First-principles data

Ru2GeSi (P2_1) was studied in PBEsol, where its cell volume equals 108.0 Å³ and its number of formula units Z equals 2.

CsNdO2 (P63/mmc) was studied in r2SCAN+rVV10, where its cell volume (Z = 2) equals 159.8 Å³.

AlIn2PAs2 (I-4m2) was studied in PBE, where its cell volume (Z = 2) equals 316.5 Å³.

Within r2SCAN+rVV10, K3TiMn2P3S (Cm) is found to have a cell volume (20 atoms) of 490.8 Å³ and a volume per atom of 24.54 Å³.

PbSn2GeS4 (Cm) was studied in r2SCAN, where its cell volume (Z = 2) equals 417.4 Å³.

Within rVV10, BiAsS3 (R3m) is found to have a cell volume (hexagonal axes) of 359.2 Å³, a number of atoms in the cell of 15 and a volume per atom of 23.95 Å³.

Mg2NbRhH4 (P4/mmm) was studied in PBEsol, where its cell volume (8 atoms) equals 78.64 Å³ and its volume per atom equals 9.830 Å³.

PdSr (Cmcm) was studied in PBEsol, where its cell volume (8 atoms) equals 209.0 Å³ and its volume per atom equals 26.12 Å³.